Simulation summary

BaMnCoAs2 (I-4m2, No. 119) by DFT (r2SCAN) -> energy above hull 41 meV/atom, cohesive energy 3.92 eV/atom, states at Fermi level 0.14 per eV per atom, unenhanced Sommerfeld coefficient 1.60 mJ/(mol K²), density 6.06 g/cm³
La2Rh3SnGe4 (P-4m2, No. 115) by DFT (r2SCAN) -> energy above hull 81 meV/atom, cohesive energy 5.09 eV/atom, states at Fermi level 0.40 per eV per atom, unenhanced Sommerfeld coefficient 9.5 mJ/(mol K²), density 8.38 g/cm³, formation energy with spin-orbit coupling -0.788 eV/atom